Computed values

crystal	space group	functional	result
orthorhombic RbPdRhF6	Imma	r²SCAN	field gradient Vzz (Rb) -0.33 ×10²¹ V/m²; field gradient's asymmetry (Rb) 0.30; quadrupole coupling size (Rb) 1.08 MHz; highest NQR line (Rb) 0.546 MHz; field gradient Vzz (Rh) 6.51 ×10²¹ V/m²; field gradient's asymmetry (Rh) 0.09
SrAgZnAl2	Imm2	r²SCAN	field gradient Vzz (Sr) 1.52 ×10²¹ V/m²; field gradient's asymmetry (Sr) 0.38; quadrupole coupling size (Sr) 11.2 MHz; highest NQR line (Sr) 1.85 MHz; field gradient Vzz (Ag) -1.10 ×10²¹ V/m²; field gradient's asymmetry (Ag) 0.50
trigonal AcAlNpO6	P312	r²SCAN+U	field gradient Vzz (O) -2.24 ×10²¹ V/m²; field gradient's asymmetry (O) 0.79; quadrupole coupling size (O) 1.38 MHz; highest NQR line (O) 0.379 MHz
tetragonal Y2CoPt4Ge3	P-4m2	r²SCAN	field gradient Vzz (Y) 1.77 ×10²¹ V/m²; field gradient's asymmetry (Y) 0.65; field gradient's asymmetry (Co) 0.00